DFT results

the study of adsorption in HSE06 (starting from r2SCAN's structures) predicts that the (010) surface of ZnCuAgCl4 in Pc has an energy of adsorption of CO from the Heyd–Scuseria–Ernzerhof (HSE06) functional of -0.69 eV.